Computed values

[r2SCAN+U] KIn₂WF₈ (C2/m): m*_DOS (electrons) = 2.8 m_0, effective density of states in the conduction band at room temperature = 1.2e+20 per cm³, energy of the next same-spin conduction band above the lowest conduction band = 0.73 eV, effective mass of a hole (m*h) = 1.0 m_0, hole density-of-states effective mass = 7.1 m_0, effective DOS Nv (T = 300 K) = 4.7e+20 per cm³
[r2SCAN+rVV10] BaSbSe₂F (P4/nmm): m*_DOS (electrons) = 0.78 m_0, effective density of states in the conduction band at room temperature = 1.7e+19 per cm³, E_CB2 − E_CB1 = 0.00 eV, effective mass of a hole (m*h) = 0.078 m_0, hole density-of-states effective mass = 0.59 m_0, effective DOS Nv (T = 300 K) = 1.1e+19 per cm³
[DFT-r2SCAN] Li₈IrO₆ (R3̄): m*_DOS (electrons) = 5.6 m_0, effective density of states in the conduction band at room temperature = 3.3e+20 per cm³, energy of the next same-spin conduction band above the lowest conduction band = 2.74 eV, effective mass of a hole (m*h) = 10 m_0, hole density-of-states effective mass = 16 m_0, effective DOS Nv (T = 300 K) = 1.6e+21 per cm³
[r2SCAN+rVV10] FrAuSe₂ (P4/mbm): m*_DOS (electrons) = 2.0 m_0, effective density of states in the conduction band at room temperature = 7.4e+19 per cm³, E_CB2 − E_CB1 = 0.00 eV, effective mass of a hole (m*h) = 0.95 m_0, hole density-of-states effective mass = 1.6 m_0, effective DOS Nv (T = 300 K) = 5.1e+19 per cm³
[DFT-r2SCAN] Hf₁₅SiO₃₂ (P1): m*_DOS (electrons) = 3.4 m_0, effective density of states in the conduction band at room temperature = 1.6e+20 per cm³, E_CB2 − E_CB1 = 0.08 eV, effective mass of a hole (m*h) = 4.6 m_0, hole density-of-states effective mass = 6.7 m_0, effective DOS Nv (T = 300 K) = 4.3e+20 per cm³
[r2SCAN+rVV10] Y₂CuInTe₄ (Cmcm): m*_DOS (electrons) = 1.1 m_0, effective density of states in the conduction band at room temperature = 2.8e+19 per cm³, E_CB2 − E_CB1 = 0.00 eV, effective mass of a hole (m*h) = 0.56 m_0, hole density-of-states effective mass = 0.62 m_0, effective DOS Nv (T = 300 K) = 1.2e+19 per cm³
[r2SCAN+U] Fe₆O₇F₅ (Pm): m*_DOS (electrons) = 1.8 m_0, effective density of states in the conduction band at room temperature = 6.1e+19 per cm³, energy of the next same-spin conduction band above the lowest conduction band = 1.57 eV, E_CBM(opposite spin) − E_CBM = 1.38 eV, effective mass of a hole (m*h) = 1.7 m_0, hole density-of-states effective mass = 2.4 m_0
[DFT-r2SCAN] Pb₂IrF₈ (C2/m): m*_DOS (electrons) = 8.6 m_0, effective density of states in the conduction band at room temperature = 6.4e+20 per cm³, energy of the next same-spin conduction band above the lowest conduction band = 1.87 eV, E_CBM(opposite spin) − E_CBM = 1.67 eV, effective mass of a hole (m*h) = 13 m_0, hole density-of-states effective mass = 7.5 m_0
[r2SCAN+rVV10] Ca₃InSb₃ (Pnma): m*_DOS (electrons) = 0.34 m_0, effective density of states in the conduction band at room temperature = 5.1e+18 per cm³, E_CB2 − E_CB1 = 0.00 eV, effective mass of a hole (m*h) = 0.32 m_0, hole density-of-states effective mass = 0.38 m_0, effective DOS Nv (T = 300 K) = 6e+18 per cm³
[r2SCAN+U] argentojarosite (AgFe₃(SO₄)₂(OH)₆): m*_DOS (electrons) = 21 m_0, effective density of states in the conduction band at room temperature = 2.4e+21 per cm³, energy of the next same-spin conduction band above the lowest conduction band = 0.00 eV, effective mass of a hole (m*h) = 17 m_0, hole density-of-states effective mass = 17 m_0, effective DOS Nv (T = 300 K) = 1.7e+21 per cm³
[DFT-r2SCAN] MgPtTeO₆ (P4₂nm): m*_DOS (electrons) = 0.60 m_0, effective density of states in the conduction band at room temperature = 1.2e+19 per cm³, E_CB2 − E_CB1 = 0.32 eV, effective mass of a hole (m*h) = 4.1 m_0, hole density-of-states effective mass = 4.3 m_0, effective DOS Nv (T = 300 K) = 2.2e+20 per cm³
[DFT-r2SCAN] CsAgPdF₆ (P312): m*_DOS (electrons) = 10 m_0, effective density of states in the conduction band at room temperature = 8.1e+20 per cm³, E_CB2 − E_CB1 = 0.04 eV, hole density-of-states effective mass = 45 m_0, effective DOS Nv (T = 300 K) = 7.7e+21 per cm³, splitting of the top two valence bands = 0.00 eV
[DFT-r2SCAN] Ca₂LaAgF₈ (I4/mmm): m*_DOS (electrons) = 0.63 m_0, effective density of states in the conduction band at room temperature = 1.3e+19 per cm³, E_CB2 − E_CB1 = 0.91 eV, effective mass of a hole (m*h) = 15 m_0, hole density-of-states effective mass = 22 m_0, effective DOS Nv (T = 300 K) = 2.6e+21 per cm³
[r2SCAN+rVV10] InTe (indium monotelluride) (R3m): m*_DOS (electrons) = 0.66 m_0, effective density of states in the conduction band at room temperature = 1.3e+19 per cm³, E_CB2 − E_CB1 = 0.80 eV, effective mass of a hole (m*h) = 0.24 m_0, hole density-of-states effective mass = 0.44 m_0, effective DOS Nv (T = 300 K) = 7.4e+18 per cm³ [experiment: InTe (tetragonal, I4/mcm): hole mass 0.26 m_e]
[r2SCAN+rVV10] SrIn₄Se₇ (Pmn2₁): m*_DOS (electrons) = 0.20 m_0, effective density of states in the conduction band at room temperature = 2.2e+18 per cm³, E_CB2 − E_CB1 = 0.45 eV, effective mass of a hole (m*h) = 1.3 m_0, hole density-of-states effective mass = 2.2 m_0, effective DOS Nv (T = 300 K) = 8.1e+19 per cm³
[DFT-r2SCAN] cubic BaF2 (Fm-3m): m*_DOS (electrons) = 0.51 m_0, effective density of states in the conduction band at room temperature = 9.1e+18 per cm³, E_CB2 − E_CB1 = 2.43 eV, effective mass of a hole (m*h) = 4.9 m_0, hole density-of-states effective mass = 25 m_0, effective DOS Nv (T = 300 K) = 3.1e+21 per cm³
[DFT-r2SCAN] Mg₃Al₂Si₃O₁₂ (Ia3̄d): m*_DOS (electrons) = 0.41 m_0, effective density of states in the conduction band at room temperature = 6.6e+18 per cm³, E_CB2 − E_CB1 = 2.12 eV, effective mass of a hole (m*h) = 8.2 m_0, hole density-of-states effective mass = 13 m_0, effective DOS Nv (T = 300 K) = 1.1e+21 per cm³
[r2SCAN+U+rVV10] K2MnVBr6 (P21/c): m*_DOS (electrons) = 1.1 m_0, effective density of states in the conduction band at room temperature = 3.1e+19 per cm³, energy of the next same-spin conduction band above the lowest conduction band = 0.00 eV, E_CBM(opposite spin) − E_CBM = 0.60 eV, effective mass of a hole (m*h) = 4.1 m_0, hole density-of-states effective mass = 4.3 m_0
[r2SCAN+rVV10] CsKPuBr₆ (P3̄1c): m*_DOS (electrons) = 15 m_0, effective density of states in the conduction band at room temperature = 1.4e+21 per cm³, energy of the next same-spin conduction band above the lowest conduction band = 0.00 eV, E_CBM(opposite spin) − E_CBM = 1.12 eV, effective mass of a hole (m*h) = 6.5 m_0, hole density-of-states effective mass = 4.3 m_0
[DFT-r2SCAN] Rb3KAs2O5 (Cm): m*_DOS (electrons) = 5.6 m_0, effective density of states in the conduction band at room temperature = 3.4e+20 per cm³, E_CB2 − E_CB1 = 0.33 eV, effective mass of a hole (m*h) = 8.3 m_0, hole density-of-states effective mass = 8.8 m_0, effective DOS Nv (T = 300 K) = 6.6e+20 per cm³
[r2SCAN+U+rVV10] TlNiRhCl6 (P312): m*_DOS (electrons) = 3.5 m_0, effective density of states in the conduction band at room temperature = 1.6e+20 per cm³, energy of the next same-spin conduction band above the lowest conduction band = 0.00 eV, effective mass of a hole (m*h) = 4.1 m_0, hole density-of-states effective mass = 9.1 m_0, effective DOS Nv (T = 300 K) = 6.9e+20 per cm³
[DFT-r2SCAN] Ba₃ZnSb₂O₉ (P6₃/mmc): m*_DOS (electrons) = 0.33 m_0, effective density of states in the conduction band at room temperature = 4.8e+18 per cm³, E_CB2 − E_CB1 = 0.72 eV, effective mass of a hole (m*h) = 2.4 m_0, hole density-of-states effective mass = 3.3 m_0, effective DOS Nv (T = 300 K) = 1.5e+20 per cm³
[r2SCAN+rVV10] C₆H₄ClIO (P2₁/c): m*_DOS (electrons) = 4.1 m_0, effective density of states in the conduction band at room temperature = 2.1e+20 per cm³, E_CB2 − E_CB1 = 0.00 eV, effective mass of a hole (m*h) = 2.9 m_0, hole density-of-states effective mass = 3.0 m_0, effective DOS Nv (T = 300 K) = 1.3e+20 per cm³
[HSE06 + SOC] cubic barium bismuthate (Fm3̄m): m*_DOS (electrons) = 0.52 m_0, effective density of states in the conduction band at room temperature = 9.5e+18 per cm³, effective mass of a hole (m*h) = 0.47 m_0, hole density-of-states effective mass = 3.6 m_0, effective DOS Nv (T = 300 K) = 1.7e+20 per cm³
[r2SCAN+U] KCoTiO₄ (I4̄): m*_DOS (electrons) = 18 m_0, effective density of states in the conduction band at room temperature = 1.9e+21 per cm³, energy of the next same-spin conduction band above the lowest conduction band = 0.54 eV, effective mass of a hole (m*h) = 2.6 m_0, hole density-of-states effective mass = 3.8 m_0, effective DOS Nv (T = 300 K) = 1.8e+20 per cm³
[r2SCAN+rVV10] BaAgPS₄ (I4̄): m*_DOS (electrons) = 5.0 m_0, effective density of states in the conduction band at room temperature = 2.8e+20 per cm³, E_CB2 − E_CB1 = 0.61 eV, effective mass of a hole (m*h) = 2.3 m_0, hole density-of-states effective mass = 6.1 m_0, effective DOS Nv (T = 300 K) = 3.8e+20 per cm³
[DFT-r2SCAN] 2H delafossite copper indium oxide: m*_DOS (electrons) = 0.51 m_0, effective density of states in the conduction band at room temperature = 9.1e+18 per cm³, E_CB2 − E_CB1 = 0.72 eV, effective mass of a hole (m*h) = 3.0 m_0, hole density-of-states effective mass = 11 m_0, effective DOS Nv (T = 300 K) = 8.8e+20 per cm³
[r2SCAN+rVV10] C6H9N15O4 (P-1): m*_DOS (electrons) = 14 m_0, effective density of states in the conduction band at room temperature = 1.3e+21 per cm³, E_CB2 − E_CB1 = 0.06 eV, effective mass of a hole (m*h) = 6.3 m_0, hole density-of-states effective mass = 7.1 m_0, effective DOS Nv (T = 300 K) = 4.7e+20 per cm³
[r2SCAN+U] Fe₄As₅O₁₃ (P1̄): m*_DOS (electrons) = 10 m_0, effective density of states in the conduction band at room temperature = 8.1e+20 per cm³, energy of the next same-spin conduction band above the lowest conduction band = 0.08 eV, E_CBM(opposite spin) − E_CBM = 0.20 eV, hole density-of-states effective mass = 12 m_0, effective DOS Nv (T = 300 K) = 1e+21 per cm³
[r2SCAN+rVV10] KLiCuBr₃ (C2/m): m*_DOS (electrons) = 0.38 m_0, effective density of states in the conduction band at room temperature = 5.9e+18 per cm³, E_CB2 − E_CB1 = 1.62 eV, effective mass of a hole (m*h) = 13 m_0, hole density-of-states effective mass = 11 m_0, effective DOS Nv (T = 300 K) = 9.6e+20 per cm³
[r2SCAN+rVV10] C₁₄H₁₆BrNO₄ (P2₁): m*_DOS (electrons) = 7.9 m_0, effective density of states in the conduction band at room temperature = 5.6e+20 per cm³, E_CB2 − E_CB1 = 0.00 eV, effective mass of a hole (m*h) = 3.0 m_0, hole density-of-states effective mass = 5.4 m_0, effective DOS Nv (T = 300 K) = 3.2e+20 per cm³
[r2SCAN+rVV10] Tl2HfI2Cl4 (C2/m): m*_DOS (electrons) = 3.6 m_0, effective density of states in the conduction band at room temperature = 1.7e+20 per cm³, E_CB2 − E_CB1 = 0.00 eV, effective mass of a hole (m*h) = 1.1 m_0, hole density-of-states effective mass = 2.6 m_0, effective DOS Nv (T = 300 K) = 1.1e+20 per cm³